Simulation summary

Within r²SCAN+U+rVV10, RbMgVBr6 (space group C2) is found to have a total magnetic moment per atom of 0.22 μB per atom.
α-potassium holmium tungstate (T/K = 600) was studied in DFT (r2SCAN), where its heat-carrier mean free path (median) equals 4.6 nm, its median group velocity of heat-carrying phonons equals 2.3 km/s and its median τ of heat-carrying phonons equals 2.4 ps.
Mg3Hg3Se5Te (space group P3m1) was studied in DFT (r2SCAN), where its D_calc equals 5.736 g/cm3, its mean NN distance equals 2.630 Å, its length of lattice vector a equals 4.349 Å, its cell parameter along the c axis equals 21.16 Å and its average of the 4 shortest interatomic distances from the Hg site equals 2.715 Å.
Within r²SCAN+SOC, Cu(C4H4N2)(SCN) (space group P21) is found to have an intrinsic conductivity normalised by the scattering time τ along the axis of highest σ at 900 K of 0.0046 ×10¹⁸ per Ω m s and a relaxation-time-normalized conductivity at 900 K (undoped, second-highest principal value) of 0.0018 ×10¹⁸ per Ω m s.
RbK2MnH6 (space group Fm-3m) was studied in r²SCAN shifted to the HSE06 gap, where its direct optical absorption coefficient α at λ = 589 nm equals 0.00 per μm and its limiting efficiency of a 0.5-micrometre-thick solar cell based on the direct absorption spectrum equals 1.0 %.
Within r²SCAN+rVV10 with HSE06 band edges, a hexagonal Ti(10-11)/tetragonal InGaP2(100) [zincblende (110)] stack (remark: this method failed a lab check: a barrier's change between two metals on one substrate) is found to have an n-type SBH of 0.739 eV and a p-type SBH of 1.04 eV.
Within DFT (r2SCAN), the (10-10) surface plane of Zr3Ti3Ge2Si (space group P-62m) (thickness t = 18.2 Å) is found to have an E_vac − E_F of 3.51 eV.
Within hybrid DFT (HSE06), Al2Se2S (space group Cc) is found to have a calculated bandgap of 3.72 eV.